Computed values

Compound & Space group & Theory & Remark & Result \\
\hline
CrP2O7 & P21 & Boltzmann equation in the hybrid HSE06 & without scattering by spins & ratio of largest to smallest principal lattice thermal conductivity at 300 K from the phonon Boltzmann equation at the HSE06 level 1.75; lattice thermal conductivity along the least conductive direction at 300 K (BTE, HSE06) 3.60 W/(m K); κ_l,avg (HSE06, T = 300 K) 4.69 W/(m K) \\
orthorhombic V2O3F & #63 & Boltzmann equation in the hybrid HSE06 & without scattering by spins & ratio of largest to smallest principal lattice thermal conductivity at 300 K from the phonon Boltzmann equation at the HSE06 level 1.99; lattice thermal conductivity along the least conductive direction at 300 K (BTE, HSE06) 12.31 W/(m K); average lattice thermal conductivity at 300 K from the Boltzmann transport equation (HSE06) 19.46 W/(m K) \\
tetragonal Bi2NiO6 & #136 & Boltzmann equation in the hybrid HSE06 & without scattering by spins & ratio of largest to smallest principal lattice thermal conductivity at 300 K from the phonon Boltzmann equation at the HSE06 level 1.14; lattice thermal conductivity along the least conductive direction at 300 K (BTE, HSE06) 12.12 W/(m K); κ_l,avg (HSE06, T = 300 K) 12.7 W/(m K) \\
monoclinic Ca2LaRuO6 & #7 & Boltzmann equation in the hybrid HSE06 & without scattering by spins & ratio of largest to smallest principal lattice thermal conductivity at 300 K from the phonon Boltzmann equation at the HSE06 level 1.07; lattice thermal conductivity along the least conductive direction at 300 K (BTE, HSE06) 2.00 W/(m K); κ_l,avg (HSE06, T = 300 K) 2.09 W/(m K) \\
monoclinic MnSiO3 & #15 & Boltzmann equation in the hybrid HSE06 & without scattering by spins & ratio of largest to smallest principal lattice thermal conductivity at 300 K from the phonon Boltzmann equation at the HSE06 level 2.90; lattice thermal conductivity along the least conductive direction at 300 K (BTE, HSE06) 1.69 W/(m K); κ_l,avg (HSE06, T = 300 K) 2.79 W/(m K) \\